When the (11-1) Cu2In2Te3S surface (C2, No. 5) is calculated with r²SCAN+rVV10, the specific surface energy is 0.49 J m⁻².

When electrons in KLi3PbO4 (potassium lithium lead oxide) (P-1, No. 2) is calculated with r²SCAN with spin–orbit coupling, the largest ratio of power factor to scattering time at room temperature is 2.9 ×10¹⁰ W/(m K² s), the largest ratio of power factor to scattering time at 600 K is 7.8 ×10¹⁰ W/(m K² s) and the largest ratio of power factor to scattering time at 900 K is 13 ×10¹⁰ W/(m K² s).

We ran r²SCAN on ZrZnGe (zirconium zinc germanide) (Pnma, No. 62) and found that its modulus of rigidity is 72 GPa and its Young's modulus is 181 GPa.

When SrMgAgAu2 (I-4m2) is calculated with r²SCAN, the Vzz at the Ag nucleus is -1.44 ×10²¹ V/m² and the ηQ(Ag) is 0.00.

We ran r²SCAN on francium hydride (FrH) (Pm-3m, No. 221) and found that its theoretical density is 6.09 g/cm^3.

We ran PBEsol on a Pb_{Al} center (3-fold site) in Sr5Al5Sn intermetallic (P-6m2, No. 187) (1 of 20 replaced) and found that its substitutional energy is -0.44 eV.

We ran r²SCAN on the (10-10) surface of NbW2 (P-3m1) (7.8 Å film) and found that its DOS within ~0.2 eV of EF is 0.889 states/eV per atom.

We ran HSE06 on Sr3MoO6 (strontium molybdenum oxide) (P21/c, No. 14) and found that its theoretical direct band gap is 3.89 eV and its bandgap calculated with spin–orbit coupling (SOC) is 3.69 eV.

When Cd2Zn3Ga3 intermetallic (R32, No. 155) is calculated with rMS-RPBEl (remark: doubtful), the DOS within ~0.2 eV of EF is 0.339 states/eV per atom.

We ran r²SCAN+rVV10 on LaCo intermetallic (R-3m, No. 166) and found that its Co–Co nearest-neighbor distance is 2.31 angstrom and its nearest-neighbour La–Co distance is 3.06 angstrom.

When K2Zr6O13 (potassium zirconium oxide) (C2/m, No. 12) is calculated with HSE06, the theoretical band gap is 6.10 eV.

We ran r²SCAN+rVV10 on SrAuSb (strontium gold antimonide) (P-6m2, No. 187) and found that its interband ε2 at 0.5 eV is 12, its interband ε2 at 0.75 eV is 12, its interband ε2 at 1 eV is 7.8, its interband ε2 at 1.25 eV is 3.1, its interband ε2 at 1.5 eV is 4.2 and its interband ε2 at 2 eV is 17.

When amorphous Ge29Sb20Se51 is calculated with r²SCAN (remark: a learned potential made the glass), the total dielectric constant (electronic + ionic) is 18.002.

When Ca2InBi5 intermetallic (Cmmm, No. 65) is calculated with r²SCAN+rVV10, the reflectance at a wavelength of 450 nm is 67 %, the reflectance at a wavelength of 550 nm is 75 %, the reflectance at a wavelength of 633 nm is 79 % and the reflectance at a wavelength of 650 nm is 79 %.

When BaBiF7 (barium bismuth fluoride) (Pa-3, No. 205) is calculated with r²SCAN, the energy above the ground-state hull is 0.0 meV/atom, the cohesive energy per atom is 3.99 eV/atom, the theoretical density is 6.27 g/cm^3 and the energy of formation including the spin-orbit interaction is -2.766 eV/atom.

When La3YSb3 (lanthanum yttrium antimonide) (C2, No. 5) is calculated with r²SCAN+rVV10, the ΔHf is -1.29 eV/atom.

We ran HSE06 on the S 2p3/2 core level of orthorhombic silver indium sulfide and found that its electron binding energy with the valence band edge Ev taken as zero is 160.54 eV.

When holes in La2Sn2O7 (Fd-3m) is calculated with r²SCAN with spin–orbit coupling, the thermoelectric power at 900 K and a carrier density of 1e+18 cm⁻³ is 808 μV K⁻¹, the thermoelectric power at 900 K and a carrier density of 1e+19 cm⁻³ is 610 μV K⁻¹, the thermoelectric power at 900 K and a carrier density of 1e+20 cm⁻³ is 412 μV K⁻¹ and the thermoelectric power at 900 K and a carrier density of 1e+21 cm⁻³ is 217 μV K⁻¹.

When La2Cu3AuAs4 (P-4m2) is calculated with r²SCAN, the plasma frequency is 3.83 eV, the square root of the mean-square Fermi velocity is 8.16 ×10⁵ m/s, the ρλ is 29.9 ×10⁻¹⁶ Ω m², the minimum plasma frequency is 1.05 eV, the largest principal plasma frequency is 4.64 eV and the product of resistivity and electron mean free path along the most favourable axis is 20.9 ×10⁻¹⁶ Ω m².

When CuZnP (C2) is calculated with HSE06, the theoretical direct band gap is 1.53 eV, the bandgap calculated with spin–orbit coupling (SOC) is 0.26 eV and the theoretical direct band gap with SOC is 1.53 eV.

We ran r²SCAN+rVV10 on amorphous As47Ge9Te44 (remark: a learned potential made the glass) and found that its site-averaged As Born charge is 0.43 e, its site-averaged Ge Born charge is 1.98 e and its site-averaged Te Born charge is -0.87 e.

When monoclinic Cu2SiS3 is calculated with r²SCAN, the lattice dilation term of the bandgap temperature coefficient at room temperature is -0.17 meV/K, the lattice expansion contribution to the zero-point renormalization of the band gap is -42 meV and the thermal expansion contribution to the band gap renormalization at room temperature (including zero-point expansion) is -71 meV.

We ran r²SCAN+rVV10 on BiCuVO6 (bismuth copper vanadium oxide) (P21/m, No. 11) (remark: the magnetic order is undecided) and found that its largest atom-resolved magnetic moment is 0.47 Bohr magnetons, its magnetic polarization J is 0.10 T, its abs(P(EF)) is 41 % and its E(lowest non-FM order) − E(FM) is 0.0 meV per magnetic atom.

When MnZrTiSe4 (manganese zirconium titanium selenide) (Cm, No. 8) is calculated with r²SCAN, the ΔHf is -1.32 eV/atom.